Simulation summary

| Crystal | Symmetry | Method | Remark | Net magnetic moment [μB/formula unit] |
|---|---|---|---|---|
| LuTe2 | P-3m1 | vdW-DF-cx | - | 0.00 |
| La2FeCuC | P4/mmm | DFT-r2SCAN | - | 0.00 |
| Hf2MoNbO8 | Amm2 | PW91 | another spin order may be lower | 1.71 |
| Li31MnPO7Cl16 | P4mm | DFT-r2SCAN | the magnetic order is undecided | 5.00 |
| nitronium nitrate (dinitrogen pentoxide) | - | r2SCAN+D4 | - | 0.00 |
| CeRhAs | Pnma | HSEsol | - | 0.00 |
| Fe6ZnInN2 | R-3m | DFT-r2SCAN | - | 0.32 |
| Fe7AlB6 | P-1 | DFT-r2SCAN | - | 14.50 |
| V2GaSn | Fm-3m | DFT-r2SCAN | - | 0.00 |
| InGaBr4 | P2/c | r2SCAN+rVV10 | - | 0.00 |
| Ca2VO4Cl | Pbcm | DFT-r2SCAN | - | 0.00 |
| Zn2Ti2O5 | Cm | r2SCAN+U | the magnetic order is undecided | 0.04 |
| Ba3NiSb2O9 | P63mc | BLYP | in its own antiferromagnetic order | 0.00 |
| lithium nickel phosphate | R-3 | DFT-PBEsol | - | 0.00 |
| Au2InGa2Sn | P-4m2 | r2SCAN+rVV10 | - | 0.00 |
| Bi16O25 | I-42m | DFT-r2SCAN | - | 2.00 |